crystal; space group; theory; largest linear electro-optic coefficient at constant strain [pm/V]; maximum clamped n³r/ε (ε along the applied field) [pm/V]; clamped Pockels figure of merit n³r maximised over direction [pm/V]
InAlN2; Pna21; at 0 K, r2SCAN; 1.52; 1.82; 20.3